Calculated properties

rhombohedral CdLa₂VO₆ [R3̄, rhombohedral], on the lattice of MgLa2VO6; HSE06 hybrid DFT (remark: without LO-TO splitting); highest optical phonon frequency at Γ: 824 cm-1
triclinic Cu₂V₂O₇ [P1̄, triclinic]; r2SCAN meta-GGA (remark: without LO-TO splitting); highest optical phonon frequency at Γ: 954 cm-1
Zr4InAl [P-6m2]; DFT (PBEsol) (remark: without LO-TO splitting); highest optical phonon frequency at Γ: 279 cm-1
orthorhombic InAlAsSb [Pmm2, orthorhombic], +2.4% uniaxial strain along [010], other dimensions held; r2SCAN meta-GGA (remark: without LO-TO splitting); highest optical phonon frequency at Γ: 331 cm-1